Computed values

According to r²SCAN, ZnBeSi2As4 [No. 7] has a ΔHf of -0.27 eV atom⁻¹.
At the r²SCAN level, Ti6O7 [P3121] shows a ΔHf of -2.91 eV atom⁻¹.
According to r²SCAN, Co2MgB2 [No. 70] has a ΔHf of -0.16 eV atom⁻¹.
According to WC, Al2Sr6O [No. 225] has a ΔHf of -0.63 eV atom⁻¹.
At the r2SCAN+U level, BaCoSiO4 [P63] shows a ΔHf of -2.73 eV atom⁻¹.
At the r2SCAN+U+rVV10 level, CoSrKCl5 [No. 15] shows a ΔHf of -1.97 eV atom⁻¹.
According to r²SCAN, TiAu9 [C2/m] has a ΔHf of -0.13 eV atom⁻¹.
According to r²SCAN, banalsite (Al4BaNa2Si4O16) [No. 45] has a ΔHf of -3.13 eV atom⁻¹.
At the r2SCAN+U+rVV10 level, sodium orthoniobate [No. 31] (without spin polarization) shows a ΔHf of -2.43 eV atom⁻¹.
According to r2SCAN+U, Cu3NiO9P2 [No. 14] has a ΔHf of -1.71 eV atom⁻¹.
According to r²SCAN, SnGa3ZnN5 [No. 4] has a ΔHf of -0.42 eV atom⁻¹.
At the r²SCAN level, Ru2Pd14CTe16 [No. 38] (without spin polarization) shows a ΔHf of -0.23 eV atom⁻¹.
At the r²SCAN level, Al2ZnNaN3 [No. 12] shows a ΔHf of -0.89 eV atom⁻¹.
According to r2SCAN+rVV10, BiBa2 [No. 139] has a ΔHf of -1.01 eV atom⁻¹.
At the r²SCAN level, Co3GeSe5 [P2/m] shows a ΔHf of -0.31 eV atom⁻¹.
In experiments on Mg2Si (Fm-3m), the formation enthalpy is -63.59 kJ/mol (cubic). At the AM05 level, magnesium silicide [No. 225] shows a ΔHf of -0.12 eV atom⁻¹.
At the PBEsol level, lutetium nickel borocarbide [No. 139] shows a ΔHf of -0.54 eV atom⁻¹.
At the PBEsol level, GaLuSe2 [No. 6] shows a ΔHf of -1.20 eV atom⁻¹.
At the SevenNet-0 (machine-learned potential) level, KGaOS [Pmm2] shows a ΔHf of -1.25 eV atom⁻¹.
At the r2SCAN+rVV10 level, Ba3Cs [No. 225] shows a ΔHf of 0.14 eV atom⁻¹.
Experiment gives ZnO2 (Pa-3) a formation enthalpy of -300 kJ/mol. According to r²SCAN, ZnO2 [Pa-3] has a ΔHf of -0.89 eV atom⁻¹.
At the HSE06 level, YInS2 [No. 67] (remark: doubtful: it includes the strain energy of another functional's geometry) shows a ΔHf of -1.32 eV atom⁻¹.
At the rVV10 level, FeNiSe2 [No. 115] (remark: not the ground state) shows a ΔHf of -0.20 eV atom⁻¹.
At the PBE level, Th3P4-type zirconium(IV) nitride shows a ΔHf of -1.48 eV atom⁻¹.